First-principles data

According to DFT-r2SCAN, orthorhombic Ti2VSi5Sb (Pmmn) has a total magnetic moment of 0.00 μB per formula unit.
According to r²SCAN+rVV10, orthorhombic ZnSn2Sb2 (Cmc21) has a total magnetic moment of 0.00 μB per formula unit.
According to r²SCAN+rVV10, Hg2AuInTe4 (I-42m) has a total magnetic moment of 0.00 μB per formula unit.
At the r²SCAN+rVV10 level, MgAl2Te4 (I-4) shows a total magnetic moment of 0.00 μB per formula unit.
At the WC level, hexagonal MnMoN2 (P-6m2) (remark: not the ground state) shows a total magnetic moment of 2.83 μB per formula unit.
At the r²SCAN+rVV10 level, hexagonal La4Pt3Te (P63/mmc) shows a total magnetic moment of 0.00 μB per formula unit.
At the DFT-HSE06 level, rhombohedral Ba2BiTaO6 shows a total magnetic moment of 0.00 μB per formula unit.
According to PBE+U, Mn4Pb2O9F2 (C2/m) (remark: another spin order may be lower) has a total magnetic moment of 12.00 μB per formula unit.
According to r²SCAN+U, rhombohedral KCoO2 (R-3c) (remark: the magnetic order is undecided) has a total magnetic moment of 1.33 μB per formula unit.
At the DFT-r2SCAN level, orthorhombic LaPd6Si3 (Pmma) shows a total magnetic moment of 0.00 μB per formula unit.
According to DFT-r2SCAN, monoclinic Sc3S4 (C2/m) has a total magnetic moment of 0.00 μB per formula unit.
According to r²SCANh, Ruddlesden-Popper Sr2SnO4 (I4/mmm) has a total magnetic moment of 0.00 μB per formula unit.
According to r²SCAN+rVV10, SrBiNbO5 (Pnma) has a total magnetic moment of 0.00 μB per formula unit.
At the r²SCAN+rVV10 level, rhombohedral LaBiFe2O6 (R-3) shows a total magnetic moment of 0.00 μB per formula unit.
According to DFT-r2SCAN, orthorhombic LiMnTiO4 (Imma) has a total magnetic moment of 0.00 μB per formula unit.
At the r²SCAN+rVV10 level, rhombohedral Al3Si4Sb3 (R-3m) shows a total magnetic moment of 0.00 μB per formula unit.
At the RPBE level, Co2VSi (Fm-3m) shows a total magnetic moment of 2.97 μB per formula unit.
At the DFT-r2SCAN level, K3Ta(O2)4 (I-42m) shows a total magnetic moment of 0.00 μB per formula unit.
At the DFT-r2SCAN level, cubic ScTiCoZn (F-43m) shows a total magnetic moment of 0.2 μB per formula unit.
According to DFT-r2SCAN, orthorhombic ScZrSi3Cl (Cmcm) has a total magnetic moment of 0.00 μB per formula unit.
According to GAM, tetragonal FeRh2Sn (I4/mmm) has a total magnetic moment of 4.05 μB per formula unit.
At the DFT-r2SCAN level, FeCoRuSi (F-43m) shows a total magnetic moment of 4.99 μB per formula unit.
At the r²SCAN+U level, Sr3CrTi2O9 (C2/m) shows a total magnetic moment of 0.00 μB per formula unit.
According to optB88-vdW, monoclinic CoNi3Pd2 (P2/m) (remark: another spin order may be lower) has a total magnetic moment of 4.30 μB per formula unit.